{"compound": "AgKPRbS4", "space_group": "I-4", "method": "r2SCAN", "magnetic moment [μB per formula unit]": 0.00}
{"compound": "GaMn3N", "space_group": "Pm-3m", "method": "LDA", "total magnetic moment [μB per formula unit]": 2.61}
{"compound": "Mo3Ni2V3", "space_group": "R32", "method": "PBEsol", "net moment per formula unit [μB]": 0.20}
{"compound": "Be2CuPt", "space_group": "I4/mmm", "method": "PBEsol", "net magnetic moment per f.u. [Bohr magnetons]": 0.00}
{"compound": "cubic elpasolite F6KRb2V", "method": "RPBE", "net magnetic moment [μB per formula unit]": 2.0}
{"compound": "CuMg2GaW4O16", "space_group": "P2/c", "method": "HSE06", "magnetic moment [μB/formula unit]": 0.00}
{"compound": "AgCs2F6K", "space_group": "I4/mmm", "method": "r²SCAN+rVV10", "magnetic moment [μB/formula unit]": 0.00}
{"compound": "I6K2Sn", "space_group": "I4/m", "method": "r²SCAN+rVV10", "net magnetic moment [μB per formula unit]": 0.00}
{"compound": "F6MgTl2Zn", "space_group": "P4/mmm", "method": "r2SCAN", "net moment [μB/formula unit]": 0.00}
{"compound": "Ca2Sc3Ge2Si2", "space_group": "P21/c", "method": "PBE", "total spin moment [μB per formula unit]": 0.60}
{"compound": "Ba5Mn2O15V3", "space_group": "P-3m1", "method": "r2SCAN", "remark": "another spin order may be lower", "net moment [μB/formula unit]": 9.0}
{"compound": "CoFeNi3", "space_group": "Cmcm", "method": "HISS", "magnetic moment [μB per formula unit]": 7.07}
{"compound": "CoPt3", "space_group": "R-3m", "method": "AM05+SOC", "total spin moment per formula unit [μB]": 2.81}
{"compound": "As4BaCd4Ra", "space_group": "P4/mmm", "method": "HSEsol", "magnetic moment per formula unit [μB]": 0.00}
{"compound": "S5Sn2Tl2", "space_group": "C2/c", "method": "PBE", "total magnetic moment [μB per formula unit]": 0.00}
{"compound": "Sc4TiIn5", "space_group": "P4/mmm", "method": "r2SCAN", "remark": "doubtful: two programs disagree under PBEsol; other calculations of this phase find no net moment", "magnetic moment per formula unit [μB]": 2.74}
{"compound": "CoRh4", "space_group": "C2/m", "method": "LDA", "remark": "another spin order may be lower", "net moment per formula unit [μB]": 1.72}
{"compound": "FeMo2Ta3", "space_group": "P4/mmm", "method": "HSE06", "remark": "other calculations of this phase find no net moment", "total magnetic moment per formula unit [μB]": 1.14}
{"compound": "Rb2UTiO6", "space_group": "R3m", "method": "r²SCANh", "net magnetic moment [μB/formula unit]": 0.00}
{"compound": "CdIMnP", "space_group": "Cm", "method": "rSCAN", "net magnetic moment per f.u. [Bohr magnetons]": 0.00}
{"compound": "CuIn2PtO6", "space_group": "R3", "method": "PBEsol", "remark": "another spin order may be lower", "total magnetic moment [μB per formula unit]": 1.0}
{"compound": "NiSi2Tb", "space_group": "Cmcm", "method": "r2SCAN", "remark": "4f moments left out", "magnetic moment [μB/formula unit]": 0.00}
{"compound": "BiIMgO2", "space_group": "P4mm", "method": "PBE", "net magnetic moment [μB/formula unit]": 0.00}
{"compound": "AgTiF6", "space_group": "C2", "method": "r²SCAN+U", "net moment [μB/formula unit]": 0.00}
{"compound": "DyPd2Sb", "space_group": "Fm-3m", "method": "PBE", "remark": "4f moments left out", "net magnetic moment [μB/formula unit]": 0.00}
{"compound": "AlN4NaSi2", "space_group": "Pc", "method": "r2SCAN", "magnetic moment [μB/formula unit]": 0.00}
{"compound": "AgF6KNi2", "space_group": "P4/mmm", "method": "r²SCAN+U", "magnetic moment per formula unit [μB]": 0.00}
{"compound": "Bi2MnO9Pb3", "space_group": "P-3m1", "method": "HSE06", "remark": "another spin order may be lower", "total magnetic moment [μB/formula unit]": 3.28}
{"compound": "Cu2LaO4", "space_group": "C2/c", "method": "HSE06", "remark": "the magnetic order is undecided", "total magnetic moment [μB/formula unit]": 0.00}
{"compound": "Pt5Co3Al8", "space_group": "Pmmm", "method": "PBE", "remark": "another spin order may be lower", "magnetic moment [μB per formula unit]": 2.44}
{"compound": "CdNa2Se4Si", "space_group": "P-42_1m", "method": "r2SCAN", "magnetic moment [μB per formula unit]": 0.00}
{"compound": "CrSi2", "space_group": "I4/mmm", "method": "LDA", "magnetic moment per formula unit [μB]": 0.00}